1. Fe13Ge3 in Pm-3m, No. 221, uniaxial strain ∥ [111]: -3%: HSE calculated band gap 0.0 eV
2. CuLaSe2 in P21/c, No. 14, point defect Vac(Cu): HSE transition level above valence band (0/-1) 0.02 eV, transition level below conduction band (0/-1) 1.71 eV
3. SnSr2 in Fm-3m, No. 225, light: 638, lifetime: 1, gap: HSE06, bands: semilocal: HSE06, with r2SCAN's spin-orbit correction calculated band gap in the cell 0.84 eV
4. TaRhPt in P63/mmc: r²SCAN lowest optical phonon at the zone centre (negative if imaginary) 60.94 cm⁻¹
5. PtTe2 in P-3m1, at 600 K: r2SCAN+rVV10 median speed (heat carriers along the worst direction) 0.70 km/s, median lifetime (heat carriers along the worst direction) 14 ps
6. AgZr2Mg2 in I4/mmm, No. 139: r²SCAN permittivity at 633 nm (ε1) -10, permittivity at 633 nm (ε2) 23
7. LiKTe in P4/nmm, No. 129: r²SCAN density 3.20 g/cm³, energy above competing phases -57 meV/atom, cohesive energy 2.83 eV/atom
8. Sc5C2S3 in R-3m: r²SCAN shear modulus 90 GPa, Young's modulus 218 GPa
9. NpBi2Tl3Te6 in C2/m, No. 12: r2SCAN+rVV10 mean electron mass 0.24 m_e
10. AgS3O10 in C2/c, No. 15: r²SCAN shear modulus 9 GPa, Young's modulus 24 GPa
11. CoCuNaO4 in P2/m, No. 10: r2SCAN+U mean Bader basin volume (Na) 8.3 Å³, mean Bader basin volume (Cu) 7.1 Å³, mean Bader basin volume (Co) 7.1 Å³, mean Bader basin volume (O) 13.1 Å³
12. Li3Zn5Al3 in P3m1: r²SCAN density 4.31 g/cm³, energy above competing phases 126 meV/atom, cohesive energy 2.12 eV/atom, states at Fermi level 0.35 per eV per atom